DFT results

formula	space group	theory	result
hexagonal Sc2Ni12P7	P-6, no. 174	DFT-r2SCAN	cell volume 246.3 Å³; number of atoms in the cell 21
Zr3NiRhAuZn3	P-6	DFT-r2SCAN	conventional cell volume (9 atoms) 151.0 Å³
tetragonal Nb2MoGe2	P4/mbm, no. 127	DFT-r2SCAN	unit-cell volume (10 atoms) 162.3 Å³; volume per atom 16.23 Å³
triclinic Cs5ScO2I4	P-1, no. 2	DFT-r2SCAN	unit cell volume (36 atoms) 1638 Å³; volume per atom 45.49 Å³
trigonal TiSi3O8	P3, no. 143	DFT-PBE	unit cell volume (12 atoms) 215.0 Å³
tetragonal AgZnVO4	I-4, no. 82	PET-OMat-S (machine-learned potential)	cell volume 224.5 Å³; number of atoms in the cell 14; volume per atom 16.03 Å³
PuP4O12	P-1	DFT-r2SCAN	cell volume V (Z = 2) 444.0 Å³
Cd2SeTe	R-3m	SevenNet-l3i5 (machine-learned potential)	volume of the unit cell (hexagonal axes) 313.9 Å³; number of formula units Z 3